DFT results

Ti9Zn2Ga in P4/mmm by r²SCAN → electrons per atom (filled shells, Ga 4p) 2.8, band centre from the Fermi level (filled shells, Ga 4p) -2.56 eV
antifluorite rubidium oxide in #225 by r2SCAN+rVV10 → electrons per atom (filled shells, Rb 4p) 6.0, band centre from the valence band top (filled shells, Rb 4p) -11.06 eV, electrons per atom (filled shells, O 2p) 5.4, band centre from the valence band top (filled shells, O 2p) -0.32 eV
Y<sub>4</sub>Ni<sub>6</sub>Al<sub>23</sub> in #12 by r²SCAN → electrons per atom (filled shells, Y 4d) 2.4, band centre from the Fermi level (filled shells, Y 4d) -2.50 eV, electrons per atom (filled shells, Ni 3d) 8.9, band centre from the Fermi level (filled shells, Ni 3d) -2.79 eV, electrons per atom (filled shells, Al 3p) 2.2, band centre from the Fermi level (filled shells, Al 3p) -3.85 eV
Hf<sub>3</sub>Ga<sub>4</sub> in #63 by r²SCAN → electrons per atom (filled shells, Hf 5d) 3.0, band centre from the Fermi level (filled shells, Hf 5d) -1.91 eV, electrons per atom (filled shells, Ga 4s) 0.9, band centre from the Fermi level (filled shells, Ga 4s) -7.20 eV, electrons per atom (filled shells, Ga 4p) 2.4, band centre from the Fermi level (filled shells, Ga 4p) -3.32 eV
Tl<sub>2</sub>Ac<sub>2</sub>HfS<sub>6</sub> in #12 by r2SCAN+rVV10 → electrons per atom (filled shells, Hf 5d) 2.5, electrons per atom (filled shells, S 3p) 4.6, band centre from the valence band top (filled shells, S 3p) -2.12 eV
LaTiSi<sub>2</sub>O<sub>7</sub> in #5 by r2SCAN+U → electrons per atom (filled shells, La 5d) 1.1, band centre from the valence band top (filled shells, La 5d) -5.22 eV, electrons per atom (filled shells, La 4f) 0.2, band centre from the valence band top (filled shells, La 4f) -4.10 eV, electrons per atom (filled shells, Ti 3d) 2.0, band centre from the valence band top (filled shells, Ti 3d) -2.95 eV
C<sub>20</sub>H<sub>8</sub>F<sub>12</sub>N<sub>2</sub>O<sub>8</sub>Ru<sub>2</sub> in #2 by r2SCAN+rVV10 → electrons per atom (filled shells, C 2p) 2.1, band centre from the valence band top (filled shells, C 2p) -6.53 eV, electrons per atom (filled shells, O 2p) 4.5, band centre from the valence band top (filled shells, O 2p) -6.07 eV, electrons per atom (filled shells, F 2p) 4.9, band centre from the valence band top (filled shells, F 2p) -7.52 eV
CoRh<sub>3</sub>Ir<sub>12</sub> in #123 by r²SCAN → electrons per atom (filled shells, Co 3d) 7.6, band centre from the Fermi level (filled shells, Co 3d) -2.88 eV, electrons per atom (filled shells, Rh 4d) 8.1, band centre from the Fermi level (filled shells, Rh 4d) -3.62 eV, electrons per atom (filled shells, Ir 5d) 7.8, band centre from the Fermi level (filled shells, Ir 5d) -3.80 eV